Calculations on Fe<sub>2</sub>HgCd [Fm-3m, #225] with PBE (remark: not the ground state) yield a cell volume of 267.5 Å³, a number of formula units Z of 4 and a volume per atom of 16.72 Å³.

With PET-OMat-S (machine-learned potential), we obtain for Hf<sub>4</sub>Fe<sub>3</sub>Co [Pmmm, #47] a cell volume of 123.7 Å³ and a number of formula units Z of 1.

With r²SCAN+rVV10, we obtain for Hf<sub>3</sub>Ti<sub>3</sub>Os<sub>8</sub>Sn<sub>2</sub> [Pm-3m, #221] a cell volume (16 atoms) of 254.2 Å³ and a volume per atom of 15.89 Å³.

With HSE06, we obtain for CsBeBr<sub>3</sub> [Cmc2<sub>1</sub>, #36] a cell volume (Z = 4) of 727.0 Å³ and a volume per atom of 36.35 Å³.

With r²SCAN+rVV10, we obtain for CuNi<sub>2</sub>Cl<sub>6</sub> [C2/m, #12] a cell volume (18 atoms) of 356.2 Å³.

Calculations on In<sub>3</sub>AlN<sub>4</sub> [P3m1, #156] with PET-MAD-S 1.6 (machine-learned potential) yield a cell volume of 113.8 Å³ and a number of formula units Z of 1.

Calculations on FeCo<sub>2</sub>Pt<sub>3</sub> [Cmmm, #65] with r2SCAN yield a cell volume of 163.1 Å³ and a number of atoms in the cell of 12.

With vdW-DF-cx, we obtain for antimony monofluoride (SbF) [R-3m, #166] a cell volume (hexagonal axes, Z = 6) of 229.8 Å³.

With r²SCAN+U, we obtain for ErMnO3 [Pnma] a cell volume (Z = 4) of 222.4 Å³.

Calculations on Ba<sub>3</sub>Sr<sub>3</sub>As<sub>4</sub>P<sub>2</sub> [P-62m, #189] with LDA yield a cell volume (12 atoms) of 369.0 Å³ and a volume per atom of 30.75 Å³.

With GFN1-xTB (tight binding), we obtain for Ga<sub>2</sub>Al<sub>4</sub>PAs<sub>5</sub> [P3m1, #156] a cell volume of 267.3 Å³ and a number of formula units Z of 1.

Calculations on delafossite PdCoO2 [R-3m] with PBE yield a cell volume (hexagonal axes) of 127.0 Å³ and a number of formula units Z of 3.

With PET-OMat-S (machine-learned potential), we obtain for Cs<sub>3</sub>RbBa<sub>4</sub>As<sub>2</sub>Sb<sub>2</sub> [I4mm, #107] a cell volume (24 atoms) of 1207 Å³ and a volume per atom of 50.31 Å³.

With HISS, we obtain for CuGa<sub>2</sub>AsTe<sub>2</sub> [I-4m2, #119] a cell volume of 306.3 Å³, a number of atoms in the cell of 12 and a volume per atom of 25.53 Å³.

Calculations on CdHgZnTe<sub>3</sub> [Imm2, #44] with PBEsol yield a cell volume (12 atoms) of 385.7 Å³ and a volume per atom of 32.14 Å³.

Calculations on SrGaO(BO<sub>3</sub>) [Pccn, #56] with r2SCAN yield a cell volume (56 atoms) of 795.8 Å³ and a volume per atom of 14.21 Å³.